orthorhombic HfCuGa2 (Cmcm) by LDA => electronic density of states near the Fermi level (within about 0.2 eV) 0.480 states/eV per atom
orthorhombic Ba4CuGa3 (Pmm2) by r²SCAN+rVV10 => formation energy per atom -0.34 eV/atom
monoclinic Ca2ZnBiAs (P21/m) by r²SCAN shifted to the HSE06 gap + SOC => zero-frequency electronic refractive index 3.47, high-frequency relative permittivity 12.0, 589 nm refractive index 3.93, optical birefringence (λ → ∞) 0.769, birefringence at a wavelength of 589 nm 0.793, direct-transition absorption onset at α = 1 × 10⁴ cm⁻¹ 0.76 eV
orthorhombic Au6Cu2Zn (Fmmm) by HSE (remark: doubtful: it relaxed to a cell whose proportions differ from the given one's by over 8%) => electronic density of states near the Fermi level (within about 0.2 eV) 0.242 states/eV per atom
orthorhombic Li4CuNBrCl (Imm2), (010)-plane biaxial strain: -1% by GGA-PBEsol (remark: without LO-TO splitting) => top zone-centre optical mode 829 cm-1
popovite (Cu5O2(AsO4)2), temperature: 300 by Boltzmann equation in r²SCAN+U (remark: without scattering by spins) => orientation-averaged phonon thermal conductivity at room temperature from r²SCAN+U Boltzmann transport calculations 1.93 W/m-K, r2SCAN+U BTE phonon thermal conductivity κph in the direction of poorest heat conduction at room temperature 1.27 W/m-K, r2SCAN+U Boltzmann-transport phonon thermal conductivity anisotropy factor (highest/lowest direction) at room temperature 2.28
γ-H4NI, two-dimensional crystal, 2 ML by HSE06+D3 => CBM depth below vacuum 2.33 eV
α-gadolinium molybdate by HSE06, on the structure from r²SCAN+U+rVV10, of the electrons alone, at long wavelengths => birefringence magnitude 0.051, refractive index (RI) 1.988 [lab value: Gd2Mo3O12 (phase not stated): refractive index 1.8637 (single crystal, at 1064 nm, greatest principal value)]
C16 Zr2Fe by r²SCAN => Fe–Fe nearest-neighbor distance 2.60 angstrom, Zr–Fe nearest-neighbor distance 2.80 angstrom
monoclinic ScSi4B18C (C2/m), conduction-band electrons by r²SCAN + SOC (remark: The undoped crystal's own electrons and holes change the coefficient by 10 μV/K or more up to 10¹⁸ per cm³ at 900 K, and the second set's often at heavier doping and lower temperature too. Those values hang on the gap, and on giving electrons and holes the same relaxation time. r2SCAN usually makes a gap too narrow) => maximum PF/τ at room temperature with a Seebeck coefficient of at least 100 μV/K in magnitude 4.7 ×10¹⁰ W/(m K² s)
rhombohedral BaMg2(PO4)2 (R-3), conduction-band electrons by HSE06 + SOC => highest power factor normalised by the relaxation time at room temperature 2.8 ×10¹⁰ W/(m K² s), highest power factor normalised by the relaxation time at 600 K 7.6 ×10¹⁰ W/(m K² s), highest power factor normalised by the relaxation time at 900 K 14 ×10¹⁰ W/(m K² s)
trigonal Tl3AgBe2F8 (P-3m1) by HSE => calculated band-gap energy 4.98 eV